DFT results

CuHfTi (P4/nmm), (110) surface, film 10.8 angstroms in thickness / MS0 / work function φ: 3.88 eV
IrPt3Si4 (Pm), (001) surface, Si-terminated, with Pt and Ir beneath / DFT-r2SCAN / work function φ: 4.64 eV
LaPdSb2 (P4/nmm), (001) surface, ending in 2 Sb over La / r2SCAN+rVV10 / work function φ: 5.43 eV
Pd3Ti2 (Cmcm), (110) surface, Pd-terminated, with Ti and Pd beneath / DFT-r2SCAN / work function φ: 3.95 eV
BaMgSb2 (Pnma), (310) surface / r2SCAN+rVV10 / work function φ: 3.93 eV
Co3IrRu, thin (010)-oriented layer, ≈7-Å-thick layer with the outermost Co substituted by Mn, indices in the ordered crystal's lattice basis / DFT-HSE06 (remark: doubtful) / work function φ: 4.14 eV
Al2Co3Ti2 (R3m), (11-20) surface, film 4.1 angstroms in thickness / DFT-PBEsol / work function φ: 3.99 eV
BaIn11Mg (C2/m), (001) surface, terminated by a half layer of BaIn2, with 2 In beneath / DFT-r2SCAN / work function φ: 3.26 eV
Ba2Au3 (Cmcm), (021) surface, ending in BaAu over Au / DFT-r2SCAN / work function φ: 2.73 eV
ordered Mg0.5Zn0.5Sc (P4mm), (110) surface, film 6.6 angstroms in thickness / DFT-HSE06 / work function φ: 3.15 eV
Au2Ba8NiPd (P2/m), (010) surface, Ba2Pd-terminated, with Ba2Au beneath / DFT-r2SCAN / work function φ: 2.30 eV
As7Ca4Ir8 (P21/m), (100) surface, As-terminated, with CaAs beneath / DFT-r2SCAN / work function φ: 3.85 eV